Computed values

r²SCAN gives thortveitite (scandium disilicate) (under biaxial strain of +3% in the (100) plane) a min. optical phonon freq. at Γ (imag. as negative) of 141.5 cm-1, a mean clamped-ion dielectric constant of 3.335 and a zero-frequency electronic refractive index (directional average) of 1.826. As measured, unstrained Sc2Si2O7 (thortveitite, C2/m) has a refractive index of 1.809 (single crystal, at 589 nm, greatest principal value).
r²SCAN gives the (001) surface of AlTi2O5 in Cmcm (ending in half a plane of AlO over O) an electron work function of 2.78 eV.
r²SCAN gives Al7BN8 in Cm, #8 a Fröhlich α (electrons) of 0.950, an electron polaron binding energy of 104 meV, a polaron effective mass m*p (electron) of 0.54 m_0, a hole Fröhlich coupling constant of 1.81, a binding energy E_pol of a hole polaron of 200 meV and a polaron effective mass mp* (holes) of 2.3 m_0.
r2SCAN+rVV10 gives amorphous HfSiON (36.5 at.% Hf, 1.9 at.% Si, 30.8 at.% O and 30.8 at.% N) (remark: a learned potential made the glass) an ε∞ of 6.07 and a static permittivity εs of 25.8.
r2SCAN+rVV10 predicts that CsBaBiI6 in P312 has a convex hull distance ΔE_hull of 88 meV/atom, a cohesive energy per atom of 2.85 eV/atom, a density ρ of 4.27 g/cc and a formation energy with SOC of -1.215 eV/atom.
r2SCAN+rVV10 predicts that Ba2Pd4AgBi3 in P-4m2 has a DOS at EF with SOC of 0.46 per eV per atom.
HSE gives MgPa2O6 in Pnnm, #58 a calculated Eg of 4.71 eV.
r²SCAN predicts that LuAlTeO6 in P312 (temperature: 300) has a κph ∥ c (300 K, BTE, r2SCAN) of 11.48 W/m-K.